DFT-PBEsol predicts that CdHg2Te3 (space group C2) has a cell volume V (Z = 2) of 360.7 Å³. r2SCAN+rVV10 gives Br15La10Os2 (space group P-1) a volume of the unit cell of 958.2 Å³ and a number of atoms in the cell of 27. DFT-PBEsol predicts that MgO7Sn2Zn4 (space group R3m) has a cell volume V (hexagonal axes) of 557.9 Å³ and a number of formula units Z of 3. MACE-MPA-0 (machine-learned potential) predicts that rock salt PuSb has a unit cell volume of 248.0 Å³ and a number of formula units Z of 4. optB88-vdW predicts that CaGaRh2Si (space group I4mm) has a unit cell volume of 178.2 Å³ and a number of atoms in the cell of 10. DFT-r2SCAN gives Nb2Pd3S8 (space group Pbam) a unit cell volume of 542.0 Å³ and a number of atoms in the cell of 26. DFT-r2SCAN gives Ag2AuSn (space group P3m1) a volume of the conventional unit cell of 78.43 Å³, a number of formula units Z of 1 and a volume per atom of 19.61 Å³. PET-OMat-S (machine-learned potential) gives Zr2MoHfSi4 (space group Pm) a volume of the unit cell of 133.1 Å³ and a number of atoms in the cell of 8. WC predicts that AlAs3Ga2 (space group P-3m1) has a unit cell volume (6 atoms) of 112.3 Å³. MACE-MPA-0 (machine-learned potential) predicts that Zr (space group Cmcm) has a cell volume of 93.86 Å³ and a number of atoms in the cell of 4. r2SCAN+U gives LiCuO2 (space group P63/m) a conventional cell volume of 348.5 Å³, a number of formula units Z of 6 and a volume per atom of 14.52 Å³. BEEF-vdW gives MnP-type SV a volume of the conventional unit cell of 111.4 Å³ and a number of atoms in the cell of 8. SevenNet-l3i5 (machine-learned potential) predicts that PdSe (space group P63/mmc) has a unit cell volume (4 atoms) of 75.87 Å³. DFT-PBEsol predicts that C2PtTb (space group Amm2) has a conventional cell volume (Z = 2) of 108.4 Å³. DFT (LDA) predicts that AlLaSSe (space group Pm) has a unit cell volume (4 atoms) of 89.26 Å³ and a volume per atom of 22.32 Å³. r2SCAN+U predicts that Cr5O14Sr5 (space group R-3m) has a volume of the unit cell (hexagonal axes) of 905.8 Å³ and a number of atoms in the cell of 72. r2SCAN+rVV10 gives HfS5Zn3 (space group Pmma) a cell volume V (Z = 2) of 359.5 Å³ and a volume per atom of 19.97 Å³. MACE-MPA-0 (machine-learned potential) gives CsAgPdSe2 (space group Imm2) a volume of the conventional unit cell (Z = 2) of 315.6 Å³. DFT-PBE gives SeTeZn2 (space group R3m) a volume of the conventional unit cell (hexagonal axes) of 318.1 Å³ and a number of formula units Z of 3. HSE12 gives CuNiY2 (space group P4/mmm) a unit cell volume of 80.88 Å³ and a number of formula units Z of 1. DFT-r2SCAN gives C3Ta4W (space group P63/mmc) a conventional cell volume (16 atoms) of 205.8 Å³. DFT-HSE06 predicts that AsCuZn (space group P63mc) has a cell volume of 108.9 Å³, a number of formula units Z of 2 and a volume per atom of 18.15 Å³. PET-OMat-S (machine-learned potential) predicts that CuInSn (space group Amm2) has a cell volume V of 129.4 Å³ and a number of atoms in the cell of 6. optB86b-vdW predicts that HfTe4 (space group P4/mcc) has a unit cell volume (10 atoms) of 307.9 Å³.